DFT results

* monoclinic Sr2Mo2CP2 (C2/m): PBEsol+DMFT electronic specific-heat coefficient γ 15.764 mJ/(mol K²)
* Pd3Pt4Au2 (P3m1): DFT-r2SCAN distance to the convex hull 98 meV per atom, cohesive energy 4.62 eV atom⁻¹, electronic DOS g(EF) 1.17 per eV per atom, γ_band 24.75 mJ/(mol K²), crystallographic density Dx 17.39 g/cm3, formation enthalpy with spin-orbit coupling 0.029 eV atom⁻¹
* cubic Bi (I-43d): r2SCAN+rVV10, harmonic, at constant volume constant-volume heat capacity at 298 K (r2SCAN, harmonic approximation) 24.8 J/(mol K) [expt.: Bi (α-As type, R-3m): heat capacity = 25.52 J/(mol K) (298 K)]
* tetragonal MgV2Ga4 (I4/mmm): DFT-r2SCAN distance to the convex hull 0.0 meV per atom, cohesive energy 3.48 eV atom⁻¹, electronic DOS g(EF) 0.18 per eV per atom, γ_band 2.94 mJ/(mol K²), crystallographic density Dx 6.06 g/cm3
* tetragonal Sr2RhAu3Ge4 (P-4m2): DFT-r2SCAN distance to the convex hull 57 meV per atom, cohesive energy 4.02 eV atom⁻¹, electronic DOS g(EF) 0.46 per eV per atom, γ_band 10.9 mJ/(mol K²), crystallographic density Dx 9.24 g/cm3, formation enthalpy with spin-orbit coupling -0.557 eV atom⁻¹
* orthorhombic Y11Mg9Cu4 (Cmmm): DFT-r2SCAN distance to the convex hull 6 meV per atom, cohesive energy 3.34 eV atom⁻¹, electronic DOS g(EF) 0.83 per eV per atom, γ_band 47.0 mJ/(mol K²), crystallographic density Dx 3.99 g/cm3
* Co77Ta15Cr8 glass: DFT-r2SCAN (remark: a learned potential made the glass; some cells are partly ordered) phonon entropy at 300 K 3.74 k_B per atom, zero-point vibrational energy 34.7 meV per atom
* RbMgCl3 (P63/mmc): r2SCAN+rVV10 constant-volume heat capacity at 50 K 48.0 J/(mol K), constant-volume heat capacity at 100 K 83.5 J/(mol K), constant-volume heat capacity at 200 K 110.0 J/(mol K), constant-volume heat capacity at 298 K 117.5 J/(mol K), constant-volume heat capacity at 600 K 123.0 J/(mol K), constant-volume heat capacity at 1000 K 124.0 J/(mol K)
* Fe2GaC (P-6m2), -3% biaxial strain in the (10-10) plane: PBEsol+DMFT electronic specific-heat coefficient γ 27.612 mJ/(mol K²)
* orthorhombic HoAlGe (Cmcm): DFT-r2SCAN distance to the convex hull 0.0 meV per atom, electronic DOS g(EF) 0.25 per eV per atom, γ_band 1.77 mJ/(mol K²), crystallographic density Dx 7.37 g/cm3
* tetragonal Fe2NiInN (P4/mmm): DFT-r2SCAN distance to the convex hull 88 meV per atom, cohesive energy 4.30 eV atom⁻¹, electronic DOS g(EF) 0.21 per eV per atom, γ_band 2.50 mJ/(mol K²), crystallographic density Dx 8.42 g/cm3
* monoclinic Hf2MnSi2 (C2/m): DFT-r2SCAN distance to the convex hull 42 meV per atom, cohesive energy 5.79 eV atom⁻¹, electronic DOS g(EF) 0.53 per eV per atom, γ_band 6.25 mJ/(mol K²), crystallographic density Dx 9.64 g/cm3, formation enthalpy with spin-orbit coupling -0.737 eV atom⁻¹
* hexagonal VMoN2 (P-6m2), (11-20) surface plane, thickness t = 4.2 Å: PBEsol+DMFT electronic specific-heat coefficient γ 10.176 mJ/(mol K²)
* ZrO2-Y2O3 glass (molar ratio 75:25): r2SCAN+rVV10 (remark: a learned potential made the glass) phonon entropy at 300 K 2.39 k_B per atom, zero-point vibrational energy 64.6 meV per atom
* hexagonal Ca3PdGa3Si2 (P-62m): DFT-r2SCAN distance to the convex hull 81 meV per atom, cohesive energy 3.73 eV atom⁻¹, electronic DOS g(EF) 0.29 per eV per atom, γ_band 6.03 mJ/(mol K²), crystallographic density Dx 4.58 g/cm3
* orthorhombic CdSiAsP (I2_12_12_1): DFT-r2SCAN phonon contribution to the entropy (T = 50 K) 15.6 J/(mol K), phonon contribution to the entropy (T = 100 K) 41.2 J/(mol K), phonon contribution to the entropy (T = 200 K) 85.6 J/(mol K), phonon contribution to the entropy (T = 298 K) 118.8 J/(mol K), phonon contribution to the entropy (T = 600 K) 184.0 J/(mol K), phonon contribution to the entropy (T = 1000 K) 234.0 J/(mol K)
* tetragonal Pd12Bi3Te (P4/mmm): DFT-r2SCAN distance to the convex hull 54 meV per atom, cohesive energy 3.84 eV atom⁻¹, electronic DOS g(EF) 0.75 per eV per atom, γ_band 28.2 mJ/(mol K²), crystallographic density Dx 12.27 g/cm3, formation enthalpy with spin-orbit coupling -0.154 eV atom⁻¹
* monoclinic Ca8Rh2Ir (Cm): DFT-r2SCAN distance to the convex hull 75 meV per atom, cohesive energy 3.41 eV atom⁻¹, electronic DOS g(EF) 0.47 per eV per atom, γ_band 12.2 mJ/(mol K²), crystallographic density Dx 3.75 g/cm3, formation enthalpy with spin-orbit coupling -0.243 eV atom⁻¹
* C49-TiSi2: a learned potential, harmonic, on a structure that the potential relaxed and DFT didn't ω_upper/ω_lower of the lowest phonon gap (MLIP, 1 if none) 1, ZPE (MLIP) 54.3 meV per atom, vibrational entropy at 298 K from a machine-learning potential 59.1 J/(mol K) [expt.: TiSi2 (orthorhombic, Fddd): standard entropy = 61.1 J/(mol K) (298 K)]
* tetragonal YZr4Mn5 (P4/mmm): PBEsol+DMFT electronic specific-heat coefficient γ 100.2 mJ/(mol K²)
* amorphous Al70Si30 oxynitride with 32% N: r2SCAN+rVV10 (remark: a learned potential made the glass) phonon entropy at 300 K 1.48 k_B per atom, zero-point vibrational energy 97.3 meV per atom
* TmScRh2Te2 (I-42d): r2SCAN+rVV10, harmonic, at constant volume constant-volume heat capacity at 298 K (r2SCAN, harmonic approximation) 142.8 J/(mol K)
* SrNbIr (P4/nmm), (100) surface, 4.5 Å film: PBEsol+DMFT electronic specific-heat coefficient γ 18.177 mJ/(mol K²)
* monoclinic Sr2FeRuO6 (C2/m): r2SCAN+U constant-volume heat capacity at 50 K 35 J/(mol K), constant-volume heat capacity at 100 K 94 J/(mol K), constant-volume heat capacity at 200 K 168 J/(mol K), constant-volume heat capacity at 298 K 202 J/(mol K), constant-volume heat capacity at 600 K 235 J/(mol K), constant-volume heat capacity at 1000 K 244 J/(mol K)